First-principles data

- SrSmInSeS3 (Pnma): r2SCAN+rVV10 unit-cell volume 669.5 Å³, number of formula units Z 4
- Hg2Zn2TeSe3 (C2, No. 5): r2SCAN+rVV10 unit-cell volume 428.6 Å³, number of atoms in the cell 16
- Rb3BiCl6 (Fm-3m, No. 225): r2SCAN+rVV10 unit-cell volume 1486 Å³, number of atoms in the cell 40
- WSTe (R3m, No. 160): r2SCAN+D3(BJ) unit-cell volume (hexagonal axes, 9 atoms) 190.7 Å³